monoclinic Mo2W2Ir2PtAg (Pm) (2 + 2 superlattice) was studied in r2SCAN meta-GGA, where its average distance d_avg from Mo to the 12 nearest atoms equals 2.780 Å and its average distance d_avg from W to the 12 nearest atoms equals 2.780 Å.